## Cu3GeMg2 (P63/mmc, #194)
MS2 results
unit-cell volume (Z = 2): 171.8 Å³

## F11Ga3N2O2 (C2/m, #12)
r2SCAN+rVV10 results
volume of the unit cell: 448.9 Å³
number of formula units Z: 2

## Ag2CdSnSe3S (P1)
r2SCAN+rVV10 results
volume of the unit cell: 210.9 Å³
number of formula units Z: 1

## As2F2O6Si (P-3, #147)
r2SCAN+rVV10 results
unit cell volume (11 atoms): 133.1 Å³

## Al16Cu15KS8Se24 (P1, #1)
B3LYP results
volume of the unit cell: 1437 Å³
number of atoms in the cell: 64

## Heusler MnRu2Sb
r²SCAN results
volume of the unit cell (16 atoms): 238.8 Å³

## Cs3LiAg2TeS2 (P21/m)
HSE06+D3 results
volume of the unit cell (18 atoms): 498.4 Å³
volume per atom: 27.69 Å³

## Ag3Cu3Sn2 (P-6m2)
PBE results
unit cell volume: 140.9 Å³
number of atoms in the cell: 8